Calculated properties

Formula & Symmetry & Method & Energy above the convex hull [meV atom⁻¹] & Theoretical density [g/cc] \\
\hline
WCrBaO6 & #5 & r2SCAN+U & 87 & 5.95 \\